DFT results

Q: What does PBEsol give for Pb2GeSi (space group I212121)?
A: The volume of the conventional unit cell is 481.6 Å³ and the number of formula units Z is 4.

Q: What does r2SCAN give for Mn2FeGe (space group Cmcm)?
A: The volume of the conventional unit cell is 206.9 Å³ and the number of formula units Z is 4.

Task: estimate the PBE+rVV10L result for Cr3Si-type trimolybdenum silicide.
Answer: volume of the conventional unit cell (Z = 2) 117.5 Å³

Task: estimate the PET-OMAD-S (machine-learned potential) result for B4NP2As (space group P3m1).
Answer: volume of the conventional unit cell 85.40 Å³ and number of atoms in the cell 8

Task: estimate the PBEsol result for CoFe4Si2 (space group No. 166).
Answer: volume of the conventional unit cell (hexagonal axes) 222.8 Å³ and number of formula units Z 3

Q: What does r2SCAN give for Mg2NSc6 (space group No. 225)?
A: The volume of the conventional unit cell (Z = 4) is 762.1 Å³.

Q: What does vdW-DF-cx give for BiSbSi2O7 (space group C2)?
A: The volume of the conventional unit cell (Z = 2) is 299.0 Å³.

Q: What does r2SCAN give for nickel(II) selenate (NiSeO4) (space group No. 63)?
A: The volume of the conventional unit cell (Z = 4) is 277.9 Å³.

Q: What does r2SCAN+rVV10 give for As3In5SnTe (space group No. 1)?
A: The volume of the conventional unit cell (Z = 1) is 309.9 Å³.

Task: estimate the PBE result for BiGa4P3 (space group No. 38).
Answer: volume of the conventional unit cell 378.7 Å³, number of formula units Z 2 and volume per atom 23.67 Å³

Q: What does PBEsol give for BiLiSb2 (space group No. 123)?
A: The volume of the conventional unit cell is 104.0 Å³ and the number of formula units Z is 1.

Task: estimate the HSE06 result for BeTe (space group F-43m).
Answer: volume of the conventional unit cell 178.9 Å³, number of formula units Z 4 and volume per atom 22.36 Å³

Task: estimate the r2SCAN+rVV10 result for NbRu (space group No. 59).
Answer: volume of the conventional unit cell 64.50 Å³ and number of atoms in the cell 4

Q: What does HSE06 give for Li4Ta3NbO12 (space group Im-3m)?
A: The volume of the conventional unit cell (40 atoms) is 482.1 Å³.

Task: estimate the r2SCAN+U result for CuIrLa2O6 (space group No. 11).
Answer: volume of the conventional unit cell 500.8 Å³ and number of formula units Z 4

Task: estimate the HSE06 result for In4NP3 (space group No. 160).
Answer: volume of the conventional unit cell (hexagonal axes, 24 atoms) 551.7 Å³ and volume per atom 22.99 Å³

Q: What does PBEsol give for La2Mg3 (space group No. 12) (remark: doubtful: the cells may differ in a second way, such as a distortion that only some of them made, so their differences needn't come from the stated change)?
A: The volume of the conventional unit cell (Z = 2) is 275.1 Å³ and the volume per atom is 27.51 Å³.

Task: estimate the HISS+SOC result for PdSrZn4 (space group No. 216).
Answer: volume of the conventional unit cell (Z = 4) 418.3 Å³

Task: estimate the PBEsol result for Ba2O6SnZr (space group No. 123).
Answer: volume of the conventional unit cell (Z = 1) 143.3 Å³

Q: What does r2SCAN+D4 give for tetraboron carbide (B4C) (space group No. 8)?
A: The volume of the conventional unit cell is 215.4 Å³ and the number of atoms in the cell is 30.

Q: What does PET-OMat-S+D3(BJ) (machine-learned potential) give for mercury(II) telluride (HgTe) (space group No. 216)?
A: The volume of the conventional unit cell (8 atoms) is 281.4 Å³ and the volume per atom is 35.18 Å³.

Q: What does PBE give for ferroelectric lithium metaniobate (space group No. 161)?
A: The volume of the conventional unit cell (hexagonal axes) is 326.1 Å³ and the number of atoms in the cell is 30.

Q: What does r2SCAN+rVV10 give for PSe2Sn6Te3 (space group No. 12)?
A: The volume of the conventional unit cell (Z = 2) is 671.0 Å³.

Task: estimate the TPSS result for In2ZnZr (space group No. 139).
Answer: volume of the conventional unit cell (8 atoms) 163.0 Å³

Q: What does MS0 give for La3MgS (space group No. 47)?
A: The volume of the conventional unit cell (Z = 1) is 165.0 Å³.

Task: estimate the r2SCAN result for C36 NbZn2 (space group P63/mmc).
Answer: volume of the conventional unit cell 353.8 Å³ and number of atoms in the cell 24

Task: estimate the r2SCAN result for ZnCd2Al3Bi3Te3 (space group Cm).
Answer: volume of the conventional unit cell 779.4 Å³ and number of atoms in the cell 24

Q: What does PBE give for zirconium monosilicide (ZrSi) (space group No. 65)?
A: The volume of the conventional unit cell is 72.93 Å³, the number of formula units Z is 2 and the volume per atom is 18.23 Å³.

Task: estimate the PBE+D3(BJ) result for Bi2Cl2SbTa (space group No. 187).
Answer: volume of the conventional unit cell 143.4 Å³ and number of atoms in the cell 6

Q: What does SevenNet-0 (machine-learned potential) give for Cl6InTl (space group No. 148)?
A: The volume of the conventional unit cell (hexagonal axes, 24 atoms) is 688.1 Å³.

Task: estimate the r2SCAN+rVV10 result for CdHg2Se4Te2Zn3 (space group No. 8).
Answer: volume of the conventional unit cell (Z = 2) 655.7 Å³ and volume per atom 27.32 Å³

Task: estimate the r2SCAN result for CdGe2K2O6 (space group No. 20).
Answer: volume of the conventional unit cell 734.4 Å³, number of atoms in the cell 44 and volume per atom 16.69 Å³